CsMn2P6O18 in P-1, #2; r2SCAN+U; unit cell volume (Z = 1): 393.7 Å³; volume per atom: 14.58 Å³
PdPtNi2 in P4mm, #99; MACE-MPA-0 (machine-learned potential); volume of the unit cell (4 atoms): 53.49 Å³; volume per atom: 13.37 Å³
MoP2 in C2/m; MACE-MPA-0 (machine-learned potential); unit-cell volume: 177.7 Å³; number of formula units Z: 4; volume per atom: 14.81 Å³
Co2Ir2Ni in Cm; DFT-PBEsol; volume of the unit cell (Z = 2): 118.4 Å³
Mg2Zn2S2TeSe in Pm, #6; DFT-HSE06; conventional cell volume: 195.0 Å³; number of formula units Z: 1
Ba2SrWO6 in Fm-3m, #225; SCAN+rVV10; unit cell volume (40 atoms): 634.2 Å³; volume per atom: 15.86 Å³
V6SiSb in Pm-3, #200; DFT-r2SCAN; volume of the conventional unit cell: 110.6 Å³; number of formula units Z: 1; volume per atom: 13.82 Å³
U2Mo in I4/mmm, #139; r2SCAN+rVV10; unit cell volume: 112.3 Å³; number of formula units Z: 2
AuGaCl4 in C2/m, #12; rev-vdW-DF2; conventional cell volume: 282.4 Å³; number of atoms in the cell: 12
CePt2Al2 in P4/nmm, #129; DFT-PBEsol; unit cell volume (10 atoms): 183.4 Å³
Sn in Fm-3m; revTPSS; unit cell volume: 104.4 Å³; number of atoms in the cell: 4; volume per atom: 26.11 Å³
Cu6Si in R-3m, #166; DFT-r2SCAN; cell volume V (hexagonal axes, 21 atoms): 243.2 Å³